{"compound": "tetragonal indium aluminum antimonide In3Al2Sb5", "space_group": "I-4m2, #119", "method": "MS-PBEl", "unit cell volume [Å³]": 663.6, "number of formula units Z": 2}
{"compound": "orthorhombic Pd2GeSi", "space_group": "Pmn2_1, #31", "method": "GGA-PBE", "volume of the unit cell [Å³]": 128.0, "number of formula units Z": 2, "volume per atom [Å³]": 16.00}
{"compound": "tetragonal potassium copper gallium telluride KCu15Ga16Te32", "space_group": "P-4, #81", "method": "HSEsol", "conventional cell volume (Z = 1) [Å³]": 1747}
{"compound": "monoclinic VTeSe", "space_group": "C2/m, #12", "method": "r²SCAN+rVV10", "conventional cell volume (12 atoms) [Å³]": 284.4}
{"compound": "Sr2Rh4CuSn3", "space_group": "P-4m2", "method": "r²SCAN", "unit cell volume [Å³]": 211.5, "number of formula units Z": 1}
{"compound": "Cu3PSe4", "space_group": "P-43m", "method": "GGA-PBEsol", "cell volume V [Å³]": 161.1, "number of atoms in the cell": 8}
{"compound": "cubic KPF6 (potassium hexafluorophosphate)", "space_group": "Fm-3m, #225", "method": "optB88-vdW", "conventional cell volume (Z = 4) [Å³]": 609.0}
{"compound": "monoclinic scandium copper gallium oxide ScCu3Ga2O6", "space_group": "C2/m, #12", "method": "SevenNet-0+D3(BJ) (machine-learned potential)", "unit cell volume [Å³]": 280.0, "number of atoms in the cell": 24}
{"compound": "Co3Ni4Ag", "space_group": "P2/m", "method": "GGA-PBE", "unit cell volume [Å³]": 94.27, "number of formula units Z": 1}
{"compound": "tetragonal CdZnSi2As4", "space_group": "I-4, #82", "method": "GGA-PBEsol", "volume of the unit cell [Å³]": 361.0, "number of formula units Z": 2}
{"compound": "hexagonal rubidium cesium scandium sulfide RbCsSc2S4", "space_group": "P-6m2, #187", "method": "r²SCAN", "unit-cell volume [Å³]": 200.7, "number of formula units Z": 1}
{"compound": "Ba3Sr2In4", "space_group": "P-3m1", "method": "r²SCAN", "volume of the conventional unit cell [Å³]": 342.3, "number of atoms in the cell": 9}
{"compound": "tetragonal tantalum zirconium carbide Ta2ZrC3", "space_group": "I4/mmm, #139", "method": "optB88-vdW", "cell volume V [Å³]": 141.6, "number of atoms in the cell": 12}
{"compound": "monoclinic gold aluminum silicide Au2Al3Si5", "space_group": "P2/c, #13", "method": "r²SCAN", "volume of the unit cell [Å³]": 1535, "number of formula units Z": 8}
{"compound": "hexagonal titanium tantalum oxide TiTaO3", "space_group": "P-62m, #189", "method": "r²SCAN+U", "volume of the unit cell [Å³]": 246.2, "number of formula units Z": 2, "volume per atom [Å³]": 24.62}
{"compound": "VCdBr4", "space_group": "C2/m", "method": "r²SCAN+D3(BJ)", "unit cell volume [Å³]": 327.5, "number of atoms in the cell": 12, "volume per atom [Å³]": 27.30}